{"formula": "Rh2AgB", "sg": "R-3m", "xc": "r2SCAN meta-GGA", "plasma frequency [eV]": 6.29, "rms band velocity at the Fermi level [×10⁵ m/s]": 6.54, "ρ0λ product [×10⁻¹⁶ Ω m²]": 8.59, "ωp,min [eV]": 5.62, "largest principal value of ωp [eV]": 6.59, "figure of merit ρλ along the optimal transport axis [×10⁻¹⁶ Ω m²]": 7.35}
{"formula": "Ni5Zn", "sg": "Pmmn", "xc": "r2SCAN meta-GGA", "plasma frequency [eV]": 4.92, "rms band velocity at the Fermi level [×10⁵ m/s]": 3.33, "ρ0λ product [×10⁻¹⁶ Ω m²]": 9.46, "ωp,min [eV]": 4.45, "largest principal value of ωp [eV]": 5.16, "figure of merit ρλ along the optimal transport axis [×10⁻¹⁶ Ω m²]": 8.83}
{"formula": "Ba2ZnGa2", "sg": "C2/m", "xc": "r2SCAN meta-GGA", "plasma frequency [eV]": 2.29, "rms band velocity at the Fermi level [×10⁵ m/s]": 2.90, "ρ0λ product [×10⁻¹⁶ Ω m²]": 30.0, "ωp,min [eV]": 2.16, "largest principal value of ωp [eV]": 2.51, "figure of merit ρλ along the optimal transport axis [×10⁻¹⁶ Ω m²]": 25.9}
{"formula": "Sc2Si", "sg": "P4/nmm", "xc": "r2SCAN meta-GGA", "plasma frequency [eV]": 2.28, "rms band velocity at the Fermi level [×10⁵ m/s]": 2.43, "ρ0λ product [×10⁻¹⁶ Ω m²]": 25.3, "ωp,min [eV]": 2.23, "largest principal value of ωp [eV]": 2.31, "figure of merit ρλ along the optimal transport axis [×10⁻¹⁶ Ω m²]": 23.7}
{"formula": "Sc5Mg2Rh2Pt", "sg": "P4/mbm", "xc": "r2SCAN meta-GGA", "plasma frequency [eV]": 2.56, "rms band velocity at the Fermi level [×10⁵ m/s]": 2.40, "ρ0λ product [×10⁻¹⁶ Ω m²]": 21.6, "ωp,min [eV]": 2.04, "largest principal value of ωp [eV]": 3.36, "figure of merit ρλ along the optimal transport axis [×10⁻¹⁶ Ω m²]": 16.5}
{"formula": "MoGaGe", "sg": "Fdd2", "xc": "r2SCAN meta-GGA", "plasma frequency [eV]": 3.44, "rms band velocity at the Fermi level [×10⁵ m/s]": 3.45, "ρ0λ product [×10⁻¹⁶ Ω m²]": 15.1, "ωp,min [eV]": 3.37, "largest principal value of ωp [eV]": 3.55, "figure of merit ρλ along the optimal transport axis [×10⁻¹⁶ Ω m²]": 14.8}
{"formula": "Ni5Cu2SiB2", "sg": "P4/mbm", "xc": "r2SCAN meta-GGA", "plasma frequency [eV]": 3.57, "rms band velocity at the Fermi level [×10⁵ m/s]": 3.37, "ρ0λ product [×10⁻¹⁶ Ω m²]": 14.8, "ωp,min [eV]": 2.78, "largest principal value of ωp [eV]": 4.78, "figure of merit ρλ along the optimal transport axis [×10⁻¹⁶ Ω m²]": 8.56}
{"formula": "SrAu2Sn2", "sg": "P4/nmm", "xc": "r2SCAN meta-GGA", "plasma frequency [eV]": 5.18, "rms band velocity at the Fermi level [×10⁵ m/s]": 8.51, "ρ0λ product [×10⁻¹⁶ Ω m²]": 16.1, "ωp,min [eV]": 4.30, "largest principal value of ωp [eV]": 5.57, "figure of merit ρλ along the optimal transport axis [×10⁻¹⁶ Ω m²]": 13.7}
{"formula": "CaIr2", "sg": "P63/mmc", "xc": "r2SCAN meta-GGA", "plasma frequency [eV]": 4.32, "rms band velocity at the Fermi level [×10⁵ m/s]": 4.32, "ρ0λ product [×10⁻¹⁶ Ω m²]": 12.1, "ωp,min [eV]": 4.23, "largest principal value of ωp [eV]": 4.48, "figure of merit ρλ along the optimal transport axis [×10⁻¹⁶ Ω m²]": 11.5}
{"formula": "V5W5Mo2", "sg": "C2/m", "xc": "r2SCAN meta-GGA", "plasma frequency [eV]": 6.00, "rms band velocity at the Fermi level [×10⁵ m/s]": 5.73, "ρ0λ product [×10⁻¹⁶ Ω m²]": 8.42, "ωp,min [eV]": 5.70, "largest principal value of ωp [eV]": 6.18, "figure of merit ρλ along the optimal transport axis [×10⁻¹⁶ Ω m²]": 7.89}
{"formula": "PtSn2Bi2Se2", "sg": "C2/m", "xc": "r2SCAN+rVV10", "plasma frequency [eV]": 3.29, "rms band velocity at the Fermi level [×10⁵ m/s]": 5.13, "ρ0λ product [×10⁻¹⁶ Ω m²]": 25.0, "ωp,min [eV]": 2.13, "largest principal value of ωp [eV]": 3.92, "figure of merit ρλ along the optimal transport axis [×10⁻¹⁶ Ω m²]": 18.0}
{"formula": "RhPt2Au", "sg": "R-3m", "xc": "r2SCAN meta-GGA", "plasma frequency [eV]": 6.61, "rms band velocity at the Fermi level [×10⁵ m/s]": 5.16, "ρ0λ product [×10⁻¹⁶ Ω m²]": 7.12, "ωp,min [eV]": 5.64, "largest principal value of ωp [eV]": 7.05, "figure of merit ρλ along the optimal transport axis [×10⁻¹⁶ Ω m²]": 6.10}
{"formula": "MgGa4Al3", "sg": "Pmma", "xc": "r2SCAN meta-GGA", "plasma frequency [eV]": 8.61, "rms band velocity at the Fermi level [×10⁵ m/s]": 11.7, "ρ0λ product [×10⁻¹⁶ Ω m²]": 8.35, "ωp,min [eV]": 7.97, "largest principal value of ωp [eV]": 9.06, "figure of merit ρλ along the optimal transport axis [×10⁻¹⁶ Ω m²]": 7.96}
{"formula": "Sc2Zn7", "sg": "Cmcm", "xc": "r2SCAN meta-GGA", "plasma frequency [eV]": 3.02, "rms band velocity at the Fermi level [×10⁵ m/s]": 4.02, "ρ0λ product [×10⁻¹⁶ Ω m²]": 24.2, "ωp,min [eV]": 2.85, "largest principal value of ωp [eV]": 3.20, "figure of merit ρλ along the optimal transport axis [×10⁻¹⁶ Ω m²]": 20.7}
{"formula": "Ti2V3Si4", "sg": "P21/c", "xc": "r2SCAN meta-GGA", "plasma frequency [eV]": 2.74, "rms band velocity at the Fermi level [×10⁵ m/s]": 2.99, "ρ0λ product [×10⁻¹⁶ Ω m²]": 20.6, "ωp,min [eV]": 2.49, "largest principal value of ωp [eV]": 2.98, "figure of merit ρλ along the optimal transport axis [×10⁻¹⁶ Ω m²]": 17.9}
{"formula": "MnCo3", "sg": "I4/mmm", "xc": "r2SCAN meta-GGA", "plasma frequency [eV]": 5.05, "rms band velocity at the Fermi level [×10⁵ m/s]": 3.80, "ρ0λ product [×10⁻¹⁶ Ω m²]": 10.4, "ωp,min [eV]": 4.75, "largest principal value of ωp [eV]": 5.20, "figure of merit ρλ along the optimal transport axis [×10⁻¹⁶ Ω m²]": 9.43}
{"formula": "Sr2Cu3Sn5", "sg": "Ibam", "xc": "r2SCAN meta-GGA", "plasma frequency [eV]": 4.14, "rms band velocity at the Fermi level [×10⁵ m/s]": 6.77, "ρ0λ product [×10⁻¹⁶ Ω m²]": 21.2, "ωp,min [eV]": 3.12, "largest principal value of ωp [eV]": 4.92, "figure of merit ρλ along the optimal transport axis [×10⁻¹⁶ Ω m²]": 15.8}
{"formula": "Sr3ScTa2O9", "sg": "P-3m1", "xc": "r2SCAN meta-GGA", "plasma frequency [eV]": 3.03, "rms band velocity at the Fermi level [×10⁵ m/s]": 4.80, "ρ0λ product [×10⁻¹⁶ Ω m²]": 25.9, "ωp,min [eV]": 2.94, "largest principal value of ωp [eV]": 3.07, "figure of merit ρλ along the optimal transport axis [×10⁻¹⁶ Ω m²]": 25.6}
{"formula": "Ca3Ag8", "sg": "C2/m", "xc": "r2SCAN meta-GGA", "plasma frequency [eV]": 5.06, "rms band velocity at the Fermi level [×10⁵ m/s]": 7.90, "ρ0λ product [×10⁻¹⁶ Ω m²]": 15.8, "ωp,min [eV]": 3.96, "largest principal value of ωp [eV]": 5.54, "figure of merit ρλ along the optimal transport axis [×10⁻¹⁶ Ω m²]": 13.3}
{"formula": "YNb2Co9", "sg": "R-3m", "xc": "r2SCAN meta-GGA", "plasma frequency [eV]": 2.50, "rms band velocity at the Fermi level [×10⁵ m/s]": 1.71, "ρ0λ product [×10⁻¹⁶ Ω m²]": 15.9, "ωp,min [eV]": 2.24, "largest principal value of ωp [eV]": 2.62, "figure of merit ρλ along the optimal transport axis [×10⁻¹⁶ Ω m²]": 14.4}
{"formula": "V3W3Al2", "sg": "Pmm2", "xc": "r2SCAN meta-GGA", "plasma frequency [eV]": 2.93, "rms band velocity at the Fermi level [×10⁵ m/s]": 2.41, "ρ0λ product [×10⁻¹⁶ Ω m²]": 15.0, "ωp,min [eV]": 2.64, "largest principal value of ωp [eV]": 3.32, "figure of merit ρλ along the optimal transport axis [×10⁻¹⁶ Ω m²]": 12.3}
{"formula": "RhTeS2", "sg": "R-3m", "xc": "r2SCAN meta-GGA", "plasma frequency [eV]": 4.04, "rms band velocity at the Fermi level [×10⁵ m/s]": 6.79, "ρ0λ product [×10⁻¹⁶ Ω m²]": 21.6, "ωp,min [eV]": 1.84, "largest principal value of ωp [eV]": 4.78, "figure of merit ρλ along the optimal transport axis [×10⁻¹⁶ Ω m²]": 15.8}
{"formula": "RbV5Se8", "sg": "C2/m", "xc": "r2SCAN meta-GGA", "plasma frequency [eV]": 0.51, "rms band velocity at the Fermi level [×10⁵ m/s]": 1.21, "ρ0λ product [×10⁻¹⁶ Ω m²]": 258, "ωp,min [eV]": 0.41, "largest principal value of ωp [eV]": 0.61, "figure of merit ρλ along the optimal transport axis [×10⁻¹⁶ Ω m²]": 188}
{"formula": "CaLa2Sc2In5", "sg": "P4/mbm", "xc": "r2SCAN meta-GGA", "plasma frequency [eV]": 2.67, "rms band velocity at the Fermi level [×10⁵ m/s]": 3.29, "ρ0λ product [×10⁻¹⁶ Ω m²]": 25.1, "ωp,min [eV]": 2.58, "largest principal value of ωp [eV]": 2.72, "figure of merit ρλ along the optimal transport axis [×10⁻¹⁶ Ω m²]": 22.6}
{"formula": "Ca3MgZn", "sg": "Cmcm", "xc": "r2SCAN meta-GGA", "plasma frequency [eV]": 4.38, "rms band velocity at the Fermi level [×10⁵ m/s]": 5.21, "ρ0λ product [×10⁻¹⁶ Ω m²]": 14.4, "ωp,min [eV]": 3.95, "largest principal value of ωp [eV]": 4.61, "figure of merit ρλ along the optimal transport axis [×10⁻¹⁶ Ω m²]": 13.4}
{"formula": "V2MoFe", "sg": "P4/mmm", "xc": "r2SCAN meta-GGA", "plasma frequency [eV]": 5.63, "rms band velocity at the Fermi level [×10⁵ m/s]": 5.17, "ρ0λ product [×10⁻¹⁶ Ω m²]": 8.77, "ωp,min [eV]": 5.59, "largest principal value of ωp [eV]": 5.73, "figure of merit ρλ along the optimal transport axis [×10⁻¹⁶ Ω m²]": 8.71}
{"formula": "Ti3N2", "sg": "R-3c", "xc": "r2SCAN meta-GGA", "plasma frequency [eV]": 2.92, "rms band velocity at the Fermi level [×10⁵ m/s]": 3.10, "ρ0λ product [×10⁻¹⁶ Ω m²]": 19.1, "ωp,min [eV]": 2.66, "largest principal value of ωp [eV]": 3.39, "figure of merit ρλ along the optimal transport axis [×10⁻¹⁶ Ω m²]": 14.6}
{"formula": "La2ZrAu3Al4", "sg": "P-4m2", "xc": "r2SCAN meta-GGA", "plasma frequency [eV]": 3.03, "rms band velocity at the Fermi level [×10⁵ m/s]": 3.77, "ρ0λ product [×10⁻¹⁶ Ω m²]": 22.5, "ωp,min [eV]": 1.45, "largest principal value of ωp [eV]": 3.57, "figure of merit ρλ along the optimal transport axis [×10⁻¹⁶ Ω m²]": 16.7}
{"formula": "Sr2Rh3ZnSn4", "sg": "P-4m2", "xc": "r2SCAN meta-GGA", "plasma frequency [eV]": 4.24, "rms band velocity at the Fermi level [×10⁵ m/s]": 4.95, "ρ0λ product [×10⁻¹⁶ Ω m²]": 14.5, "ωp,min [eV]": 2.96, "largest principal value of ωp [eV]": 4.76, "figure of merit ρλ along the optimal transport axis [×10⁻¹⁶ Ω m²]": 11.7}
{"formula": "Co3Ni", "sg": "P63/mmc", "xc": "r2SCAN meta-GGA", "plasma frequency [eV]": 6.29, "rms band velocity at the Fermi level [×10⁵ m/s]": 5.77, "ρ0λ product [×10⁻¹⁶ Ω m²]": 9.64, "ωp,min [eV]": 6.21, "largest principal value of ωp [eV]": 6.45, "figure of merit ρλ along the optimal transport axis [×10⁻¹⁶ Ω m²]": 7.75}
{"formula": "VFeAl12", "sg": "Amm2", "xc": "r2SCAN meta-GGA", "plasma frequency [eV]": 2.53, "rms band velocity at the Fermi level [×10⁵ m/s]": 3.62, "ρ0λ product [×10⁻¹⁶ Ω m²]": 31.5, "ωp,min [eV]": 2.28, "largest principal value of ωp [eV]": 2.77, "figure of merit ρλ along the optimal transport axis [×10⁻¹⁶ Ω m²]": 27.1}
{"formula": "FeIr2", "sg": "C2/m", "xc": "r2SCAN meta-GGA", "plasma frequency [eV]": 3.60, "rms band velocity at the Fermi level [×10⁵ m/s]": 2.92, "ρ0λ product [×10⁻¹⁶ Ω m²]": 12.1, "ωp,min [eV]": 3.15, "largest principal value of ωp [eV]": 3.91, "figure of merit ρλ along the optimal transport axis [×10⁻¹⁶ Ω m²]": 10.3}